Simulation summary

With AFQMC on cohesion (against r2SCAN), we obtain for CdGa2GeN4 in I-42m an AFQMC correction to the cohesive energy of 0.10 eV per atom.